Within r2SCAN, HfNiPtZn [I4̄m2, tetragonal] is found to have an unscreened Drude ħω_p of 2.44 eV, a lowest principal unscreened plasma frequency of 1.89 eV, an energy of the lowest-lying plasmon of 14.28 eV, an absorptance averaged over the solar spectrum in the opaque limit of 44 %, a visible light transmission (VLT) through a 10 nm film of 19 % and a width of the hyperbolic region of 0.00 eV.

Ca₃InN [Pm3̄m, cubic] was studied in r2SCAN, where its unscreened Drude ħω_p equals 3.80 eV, its energy of the lowest-lying plasmon equals 6.97 eV, its absorptance averaged over the solar spectrum in the opaque limit equals 60 %, its visible light transmission (VLT) through a 10 nm film equals 64 % and its interband ε2 averaged over 800–2500 nm equals 7.7.

Within r2SCAN, ZrCuZn [Immm] is found to have an unscreened Drude ħω_p of 4.79 eV, a lowest principal unscreened plasma frequency of 2.99 eV, an energy of the lowest-lying plasmon of 14.80 eV, a localized surface plasmon resonance quality factor −ε1/ε2 at 633 nm of 0.28, an absorptance averaged over the solar spectrum in the opaque limit of 38 % and a visible light transmission (VLT) through a 10 nm film of 19 %.

Within r2SCAN, Sc6Sn2ON [Fm-3m] is found to have an unscreened Drude ħω_p of 3.59 eV, an energy of the lowest-lying plasmon of 14.51 eV, a localized surface plasmon resonance quality factor −ε1/ε2 at 633 nm of 0.18, an absorptance averaged over the solar spectrum in the opaque limit of 50 %, a visible light transmission (VLT) through a 10 nm film of 49 % and an interband ε2 averaged over 800–2500 nm of 24.